DFT results

r2SCAN + SOC gives hole carriers in chloromagnesite (anhydrous magnesium chloride) a S at carrier concentration 1e+18 cm⁻³ and T = 300 K of 621 μV/K, a S at carrier concentration 1e+19 cm⁻³ and T = 300 K of 423 μV/K, a S at carrier concentration 1e+20 cm⁻³ and T = 300 K of 230 μV/K and a S at carrier concentration 1e+21 cm⁻³ and T = 300 K of 78 μV/K.